Calculated properties

PBEsol run on TiFe2B4 (Immm), on the lattice of TiIr2B4 finished: ⟨dNN⟩ = 1.998 Å, mean distance between the iron site and the 7 closest atoms = 2.263 Å
HSE06 run on ordered Mg0.25Zn0.75GeAs2 (P1), on the lattice of MgZn3Si4As8 finished: ⟨dNN⟩ = 2.409 Å, mean distance between the germanium site and the 4 closest atoms = 2.404 Å
r2SCAN run on AgCu2Sn4 (C2/m), on the lattice of NiCu2Sn4 finished: ⟨dNN⟩ = 2.686 Å, mean distance between the silver site and the 8 closest atoms = 2.740 Å
PBEsol run on WGeSi (P-62m), on the lattice of RuGeSi finished: ⟨dNN⟩ = 2.502 Å, mean distance between the tungsten site and the 12 closest atoms = 2.760 Å
PBEsol run on monoclinic CsSnCl3(001) surface (P2_1/c), 15.3 Å film finished: ⟨dNN⟩ = 2.734 Å, extent of the slab's atomic coordinates along the surface normal = 14.34 Å, minimum distance between any two atoms = 2.499 Å
r2SCAN run on ordered AlAs0.4P0.6 (R3m), +1.5% biaxial strain in the (0001) plane, other dimensions held finished: ⟨dNN⟩ = 2.409 Å, d_min(Al–first shell) = 2.385 Å, first-shell Al bond distance (max.) = 2.469 Å
r2SCAN run on TaIrRhIn (I-4m2), on the lattice of ZrIrRhIn finished: ⟨dNN⟩ = 2.820 Å, mean distance between the tantalum site and the 12 closest atoms = 2.906 Å
r2SCAN run on TaP(100) surface (I4_1md), 5.0 Å film finished: ⟨dNN⟩ = 2.448 Å, extent of the slab's atomic coordinates along the surface normal = 3.464 Å, minimum distance between any two atoms = 2.351 Å
r2SCAN run on ordered Hf0.5Zr0.5Si (Amm2), on the lattice of HfZrGa2 finished: ⟨dNN⟩ = 2.644 Å, mean distance between the silicon site and the 9 closest atoms = 2.779 Å
r2SCAN run on NbVMo3(001) surface (Cmcm), 6.6 Å film finished: ⟨dNN⟩ = 2.635 Å, extent of the slab's atomic coordinates along the surface normal = 4.552 Å, minimum distance between any two atoms = 2.560 Å
r2SCAN run on CoNiAg (Imm2), on the lattice of CoNiCu finished: ⟨dNN⟩ = 2.423 Å, mean distance between the silver site and the 12 closest atoms = 2.497 Å
HSE06 run on Cs2GeCl5Br (I4mm), +3% uniaxial strain along [001], other dimensions held finished: ⟨dNN⟩ = 2.651 Å, d_min(Cl–first shell) = 2.303 Å, first-shell Cl bond distance (max.) = 2.305 Å
r2SCAN run on C3Si7 (Cm), +2.4% biaxial strain in the (001) plane, other dimensions held finished: ⟨dNN⟩ = 2.018 Å, d_min(C–first shell) = 1.903 Å, first-shell C bond distance (max.) = 2.054 Å
r2SCAN run on Hf2IrPd (Cmcm), (001) surface, 8.6 Å film finished: ⟨dNN⟩ = 2.673 Å, extent of the slab's atomic coordinates along the surface normal = 6.693 Å, minimum distance between any two atoms = 2.614 Å
r2SCAN run on K2SrSnS4 (I-42m), -4.5% biaxial strain in the (001) plane, other dimensions held finished: ⟨dNN⟩ = 2.638 Å, d_min(K–first shell) = 3.050 Å, first-shell K bond distance (max.) = 3.677 Å
r2SCAN run on YScInN3 (P4/nmm), (100) surface, 8.3 Å film finished: ⟨dNN⟩ = 2.232 Å, extent of the slab's atomic coordinates along the surface normal = 6.694 Å, minimum distance between any two atoms = 2.157 Å
r2SCAN run on Ni3AuCu2Bi2 (Amm2), on the lattice of Ni3AuCu2Sn2 finished: ⟨dNN⟩ = 2.561 Å, mean distance between the bismuth site and the 12 closest atoms = 2.753 Å
HSE06 run on BaInTaO5(110) surface (C2/c), 11.0 Å film finished: ⟨dNN⟩ = 2.031 Å, extent of the slab's atomic coordinates along the surface normal = 9.100 Å, minimum distance between any two atoms = 1.816 Å
r2SCAN run on Ba2MgWO6 (Fm-3m), on the lattice of Ba2CdWO6 finished: ⟨dNN⟩ = 2.182 Å, mean distance between the magnesium site and the 6 closest atoms = 2.228 Å
r2SCAN run on ordered Mg0.75Zn0.25S (R-3m), on the lattice of Mg3ZnSe4 finished: ⟨dNN⟩ = 2.709 Å, mean distance between the sulfur site and the 6 closest atoms = 2.718 Å
r2SCAN run on CdAl4As4S (R3m), +1.5% biaxial strain in the (0001) plane, other dimensions held finished: ⟨dNN⟩ = 2.452 Å, d_min(Cd–first shell) = 2.600 Å, first-shell Cd bond distance (max.) = 2.602 Å
r2SCAN run on Pb3GeO8 (R-3), on the lattice of Sn3GeO8 finished: ⟨dNN⟩ = 1.937 Å, mean distance between the lead site and the 6 closest atoms = 2.110 Å
r2SCAN run on RuWO5 (Pmma), (100) surface, 3.8 Å film finished: ⟨dNN⟩ = 1.834 Å, extent of the slab's atomic coordinates along the surface normal = 2.461 Å, minimum distance between any two atoms = 1.746 Å
r2SCAN run on cubic BaFeO3, +2.4% biaxial strain in the (111) plane, other dimensions held finished: ⟨dNN⟩ = 2.163 Å, d_min(Fe–first shell) = 2.001 Å, first-shell Fe bond distance (max.) = 2.001 Å